First-principles data

stannite-type Cu₂S₄SnZn, antisite Sn on the Zn sublattice (Sn_Zn), growth conditions most conducive to defect formation
functional: r²SCAN with HSE06 band edges
remark: further charges may be stable
defect formation energy ΔH_D,q (q = +2, E_F = E_V): 0.06 eV
defect formation energy ΔH_D,q (q = +1, E_F = E_V): 0.60 eV
defect formation energy ΔH_D,q (q = 0, E_F = E_V): 1.40 eV